{"formula": "monoclinic BaSrCa2Te4(111)", "sg": "P2/m", "case": "BaSrCa2Te4 termination above BaSrCa2Te4, from the bulk band edges", "xc": "r²SCAN+rVV10", "surface electron affinity [eV]": 2.75}
{"formula": "tetragonal AuSn", "sg": "I4/mmm", "xc": "r2SCAN meta-GGA", "permittivity at 633 nm (ε1)": -27, "permittivity at 633 nm (ε2)": 20}
{"formula": "rhombohedral Y8P3OS4", "sg": "R-3m", "xc": "r2SCAN meta-GGA", "interband ε2 (0.5 eV)": 39, "interband ε2 (0.75 eV)": 9.8, "interband ε2 (1 eV)": 7.8, "interband ε2 (1.25 eV)": 4.9, "interband ε2 (1.5 eV)": 3.1, "interband ε2 (2 eV)": 1.6}
{"formula": "triclinic Mn2GeTaSe6", "sg": "P-1", "xc": "r²SCAN+rVV10", "calculated band gap [eV]": 0.29}
{"formula": "LaAlO3", "sg": "Cmcm", "case": "F on O's site, site 8f at 0 0.31 0.09, in the growth that favours it most", "xc": "r²SCAN with HSE06 band edges", "remark": "further charges may be stable", "formation energy with Fermi level at valence band top (charge +1) [eV]": -3.84, "formation energy with Fermi level at valence band top (charge -1) [eV]": 6.62}
{"formula": "orthorhombic AgNb3O8", "sg": "Ibam", "case": "antisite niobium on the silver sublattice", "xc": "r²SCAN with HSE06 band edges", "remark": "further charges may be stable", "zero phonon line (hole capture at charge +3) [eV]": 2.36, "relaxation energy (hole capture at charge +3) [eV]": 0.81, "mean phonon energy (hole capture at charge +3) [meV]": 67, "lower bound on the Huang Rhys factor (hole capture at charge +3)": 12.0, "classical barrier to nonradiative capture (hole capture at charge +3) [eV]": 0.74, "emission peak if radiative (hole capture at charge +3) [eV]": 1.55}
{"formula": "trigonal HfNbMo2N4", "sg": "P-3m1", "case": "P-3m1 atomic arrangement with 0% mixed pairs", "xc": "PET-OMat-S (machine-learned potential)", "volume [Å³/atom]": 10.7}
{"formula": "NaBa3OsO6", "sg": "R-3c", "xc": "r2SCAN meta-GGA", "electron mass (in the ab plane) [m_e]": 7.0, "electron mass (along c) [m_e]": 7.8}
{"formula": "tetragonal Zr5TiTa2N2", "sg": "I4/mmm", "xc": "r2SCAN meta-GGA", "density of states within about 0.4 eV of the Fermi level [states/eV per atom]": 0.668}
{"formula": "triclinic CoInF6", "sg": "P-1", "xc": "r²SCAN+U", "energy above hull [meV/atom]": 9, "density [g/cm³]": 4.57}
{"formula": "monoclinic Cs4Cd5PdS8(001)", "sg": "C2", "xc": "r²SCAN+rVV10", "remark": "may be polar", "surface energy [J/m2]": 0.84}
{"formula": "HgMoO4", "sg": "P2/c", "xc": "HSE06 hybrid DFT", "remark": "doubtful: two programs disagree under PBEsol", "reflectance at 589 nm [%]": 16.41}
{"formula": "Ca3Pd6Ga2", "sg": "Im-3m", "xc": "r2SCAN meta-GGA", "volume [Å³/atom]": 19.5}
{"formula": "triclinic Ca3Fe3N5", "sg": "P-1", "xc": "r2SCAN meta-GGA", "mean Bader charge (Ca) [e]": 1.47, "mean Bader charge (Fe) [e]": 1.23, "mean Bader charge (N) [e]": -1.62}
{"formula": "rhombohedral Ba2Zr7O16", "sg": "R-3", "case": "antisite zirconium on the barium sublattice, in the growth environment that most promotes this defect", "xc": "r²SCAN with HSE06 band edges", "remark": "further charges may be stable", "formation energy with Fermi level in mid gap [eV]": -2.34}
{"formula": "tetragonal Ti2Bi(100)", "sg": "I4/mmm", "case": "film 10.2 angstroms in thickness", "xc": "r²SCAN+SOC", "work function [eV]": 3.99}